Computed values

We ran r²SCAN+rVV10 on glassy Zn0.51Ga0.49O1.25 (remark: a learned potential made the glass) and found that its Cahill-Pohl minimum thermal conductivity at 300 K is 0.95 W/(m K), its Cahill-Pohl minimum thermal conductivity at high temperature is 1.1 W/(m K), its longitudinal speed of sound is 5.04 km/s and its transverse speed of sound is 2.56 km/s.
We ran r²SCAN on F5KNaNbO (space group P4/nmm) and found that its energy above hull is 9 meV/atom, its cohesive energy is 4.97 eV/atom and its density is 2.96 g/cm³.
When the (210) surface of Na2Zn2O3 (space group P41212) is calculated with r²SCAN, the surface energy is 0.75 J/m2.
When Sb-121 Moessbauer spectrometry of Pd4Sb4Ti2Zr (space group I-42m) is calculated with r²SCAN, the mean isomer shift against InSb is 1.69 mm/s.
We ran DFT-LDA on Ta2CoAl3 (space group R-3m) and found that its formation energy is -0.42 eV/atom.
We ran r²SCAN on ErFe2Si2 (space group I4/mmm) and found that its resistivity times mean free path along worst axis is 25.2 ×10⁻¹⁶ Ω m² and its spin polarisation of current is 85 %.
We ran r²SCAN on PuSi2 (plutonium disilicide) (space group P6/mmm) and found that its net magnetic moment is 0.00 μB/atom.
When ScZr2In (space group Cmcm) is calculated with r²SCAN, the plasma frequency is 2.23 eV, the rms Fermi velocity is 2.49 ×10⁵ m/s, the resistivity times mean free path is 26.6 ×10⁻¹⁶ Ω m², the lowest plasma frequency is 1.94 eV, the highest plasma frequency is 2.48 eV and the resistivity times mean free path along best axis is 23.1 ×10⁻¹⁶ Ω m².
We ran r²SCAN on F2Ga2GeO4 (space group Pnma) (calculated at 300 K) and found that its frequency below which heat is carried (50%) is 63 cm-1 and its frequency below which heat is carried (90%) is 135 cm-1.
We ran DFT-LDA on CdMgSe3Zn (space group P1) and found that its volume is 25.0 Å³/atom.
When Cs5Li3Al6TiF30 (space group Cm) is calculated with r²SCAN, the volume is 16.1 Å³/atom.
We ran HSE on Ba3Ga2O6 (space group I4/mmm) and found that its calculated band gap is 2.41 eV.
We ran r²SCAN with HSE06 band edges on a Co_Zr center in Ca2O4Zr (space group Pbam) (at the chemical potential limit most favorable to the defect) (remark: further charges may be stable) and found that its formation energy with Fermi level at valence band top (charge 0) is 1.53 eV, its formation energy with Fermi level at valence band top (charge -1) is 3.39 eV, its formation energy with Fermi level at valence band top (charge -2) is 6.51 eV and its formation energy with Fermi level at valence band top (charge -3) is 11.91 eV.
When Cr on Zr's site in CsKZrS3 (space group C2/c) is calculated with r²SCAN+rVV10 with HSE06 band edges (remark: further charges may be stable), the transition level above valence band (+2/0) is 0.55 eV, the transition level below conduction band (+2/0) is 2.45 eV, the transition level above valence band (0/-1) is 1.75 eV, the transition level below conduction band (0/-1) is 1.25 eV, the transition level above valence band (-1/-2) is 2.78 eV and the transition level below conduction band (-1/-2) is 0.22 eV.
We ran PBE0 on the (Mg_Hf + In_Hf) complex in monoclinic hafnium dioxide and found that its transition level above valence band (-1/-3) is 2.13 eV.
We ran r²SCAN+rVV10 on glassy silicon barium oxynitride (Si0.81Ba0.19O0.301N1.006) (remark: a learned potential made the glass) and found that its harmonic heat capacity (100 K) is 0.176 J/(g K), its harmonic heat capacity (150 K) is 0.278 J/(g K), its harmonic heat capacity (200 K) is 0.370 J/(g K), its harmonic heat capacity (250 K) is 0.448 J/(g K), its harmonic heat capacity (300 K) is 0.514 J/(g K) and its harmonic heat capacity (400 K) is 0.613 J/(g K).